DFT results

PBE run on Mo9PtCoCu (P4mm) (remark: another spin order may be lower) finished: magnetic moment = 0.52 μB/formula unit
BEEF-vdW run on intermetallic Mn₂Cu₃ (I4/mmm) (remark: not the ground state) finished: net magnetic moment = 7.60 μB per formula unit